Computed values

formula  symmetry  theory  result
tetragonal LaMgSb$_2$  P4/nmm, tetragonal  r²SCAN+rVV10  shear elastic modulus 32.1 GPa; elastic modulus 80.6 GPa; Poisson's ratio 0.25; calculated density 6.05 g/cm³; bulk modulus 54.7 GPa; universal elastic anisotropy index 0.08
RbSiB3  R-3m  r2SCAN meta-GGA  shear elastic modulus 79.8 GPa; elastic modulus 181 GPa
Al₂BiS₄  P4/nnc, tetragonal  r²SCAN+rVV10  shear elastic modulus 23 GPa; elastic modulus 55 GPa
tetragonal MgInGaSe$_4$  I$\bar{4}$, tetragonal  r²SCAN+rVV10  shear elastic modulus 19.5 GPa; elastic modulus 49.8 GPa; Poisson's ratio 0.28; calculated density 4.72 g/cm³; bulk modulus 37.4 GPa; universal elastic anisotropy index 1.2